Compound & Space group & Method & Result \\
\hline
trigonal La3Cu8Zn & P3m1, No. 156 & r²SCAN & La-5d N(EF) per eV per La atom 1.15; La-4f N(EF) per eV per La atom 0.15; Cu-3d N(EF) per eV per Cu atom 0.11; Zn-3d N(EF) per eV per Zn atom 0.009 \\
orthorhombic TiCrMn & Imma, No. 74 & r²SCAN & Ti-3d N(EF) per eV per Ti atom 0.42; Cr-3d N(EF) per eV per Cr atom 0.61; Mn-3d N(EF) per eV per Mn atom 0.48 \\
orthorhombic TlPdPu2S4 & Cmcm, No. 63 & r²SCAN & Tl-6s N(EF) per eV per Tl atom 0.022; Tl-6p N(EF) per eV per Tl atom 0.035; Pd-4d N(EF) per eV per Pd atom 0.60; Pu-6d N(EF) per eV per Pu atom 0.082; Pu-5f N(EF) per eV per Pu atom 1.87; S-3p N(EF) per eV per S atom 0.16 \\
tetragonal PtAg4Au & P4/mmm, No. 123 & r²SCAN & Pt-5d N(EF) per eV per Pt atom 0.48; Ag-4d N(EF) per eV per Ag atom 0.054; Au-5d N(EF) per eV per Au atom 0.072 \\
Y3Rh2AgIn3 & P-62m & r²SCAN & Y-4d N(EF) per eV per Y atom 0.73; Rh-4d N(EF) per eV per Rh atom 0.45; Ag-4d N(EF) per eV per Ag atom 0.054; In-5s N(EF) per eV per In atom 0.035; In-5p N(EF) per eV per In atom 0.66 \\
AuSn2P & R-3m & r²SCAN & Au-5d N(EF) per eV per Au atom 0.062; Sn-5s N(EF) per eV per Sn atom 0.089; Sn-5p N(EF) per eV per Sn atom 0.29; P-3p N(EF) per eV per P atom 0.21 \\
orthorhombic ErAuAl & Pnma, No. 62 & r²SCAN & Er-5d N(EF) per eV per Er atom 0.75; Au-5d N(EF) per eV per Au atom 0.080; Al-3p N(EF) per eV per Al atom 0.40 \\
rhombohedral Cu2AuIn4 & R-3m, No. 166 & r²SCAN & Cu-3d N(EF) per eV per Cu atom 0.071; Au-5d N(EF) per eV per Au atom 0.069; In-5s N(EF) per eV per In atom 0.076; In-5p N(EF) per eV per In atom 0.39 \\
Sc3NiAl3Sn2 & P-62m & r²SCAN & Sc-3d N(EF) per eV per Sc atom 0.89; Ni-3d N(EF) per eV per Ni atom 0.86; Al-3p N(EF) per eV per Al atom 0.25; Sn-5s N(EF) per eV per Sn atom 0.032; Sn-5p N(EF) per eV per Sn atom 0.23 \\
hexagonal YTaB4 & P6/mmm, No. 191 & r²SCAN & Y-4d N(EF) per eV per Y atom 0.24; Ta-5d N(EF) per eV per Ta atom 0.37; B-2p N(EF) per eV per B atom 0.060 \\
HfZr9Zn2 & P4/mmm & r²SCAN & Hf-5d N(EF) per eV per Hf atom 0.69; Zr-4d N(EF) per eV per Zr atom 0.97; Zn-3d N(EF) per eV per Zn atom 0.010 \\
tetragonal TiMoIr6 & P4/mmm, No. 123 & r²SCAN & Ti-3d N(EF) per eV per Ti atom 0.20; Mo-4d N(EF) per eV per Mo atom 0.27; Ir-5d N(EF) per eV per Ir atom 0.31 \\
orthorhombic CsRhUS3 & Cmcm, No. 63 & r2SCAN+rVV10 & Rh-4d N(EF) per eV per Rh atom 0.63; U-6d N(EF) per eV per U atom 0.079; U-5f N(EF) per eV per U atom 1.19; S-3p N(EF) per eV per S atom 0.081 \\
La6Ge3I5 & C2/m & r2SCAN+rVV10 & La-5d N(EF) per eV per La atom 0.44; La-4f N(EF) per eV per La atom 0.027; Ge-4s N(EF) per eV per Ge atom 0.00; Ge-4p N(EF) per eV per Ge atom 0.057; I-5p N(EF) per eV per I atom 0.019 \\
orthorhombic Hf5Ti & Imm2, No. 44 & r²SCAN & Hf-5d N(EF) per eV per Hf atom 0.52; Ti-3d N(EF) per eV per Ti atom 0.95 \\
orthorhombic Zr6Cu5Zn & Immm, No. 71 & r²SCAN & Zr-4d N(EF) per eV per Zr atom 0.70; Cu-3d N(EF) per eV per Cu atom 0.098; Zn-3d N(EF) per eV per Zn atom 0.013 \\
rhombohedral ordered Sr0.5Ca0.5Cu & R3m, No. 160 & r2SCAN+rVV10 & Sr-4d N(EF) per eV per Sr atom 0.60; Ca-3d N(EF) per eV per Ca atom 0.42; Cu-3d N(EF) per eV per Cu atom 0.059 \\
tetragonal NbCo2Pd & P4/mmm, No. 123 & r²SCAN & Nb-4d N(EF) per eV per Nb atom 0.19; Co-3d N(EF) per eV per Co atom 0.39; Pd-4d N(EF) per eV per Pd atom 0.10 \\
monoclinic Pt2AuAl4 & C2/m, No. 12 & r²SCAN & Pt-5d N(EF) per eV per Pt atom 0.15; Au-5d N(EF) per eV per Au atom 0.066; Al-3p N(EF) per eV per Al atom 0.32 \\
rhombohedral Sc4MgPdGa2 & R-3m, No. 166 & r²SCAN & Sc-3d N(EF) per eV per Sc atom 0.63; Pd-4d N(EF) per eV per Pd atom 0.16; Ga-4s N(EF) per eV per Ga atom 0.013; Ga-4p N(EF) per eV per Ga atom 0.097 \\
GaTaSe2 & P-6m2 & r²SCAN & Ga-4s N(EF) per eV per Ga atom 0.092; Ga-4p N(EF) per eV per Ga atom 0.35; Ta-5d N(EF) per eV per Ta atom 0.75; Se-4p N(EF) per eV per Se atom 0.13 \\
orthorhombic La2MgNi2 & Cmmm, No. 65 & r²SCAN & La-5d N(EF) per eV per La atom 1.00; La-4f N(EF) per eV per La atom 0.090; Ni-3d N(EF) per eV per Ni atom 0.37 \\
HfMn6Ge6 & P6/mmm & r²SCAN & Hf-5d N(EF) per eV per Hf atom 0.35; Mn-3d N(EF) per eV per Mn atom 0.33; Ge-4s N(EF) per eV per Ge atom 0.016; Ge-4p N(EF) per eV per Ge atom 0.11 \\
monoclinic Li4FeO(PO4)2 & C2/m, No. 12 & r2SCAN+U & Fe-3d N(EF) per eV per Fe atom 0.29; P-3p N(EF) per eV per P atom 0.001; O-2p N(EF) per eV per O atom 0.16 \\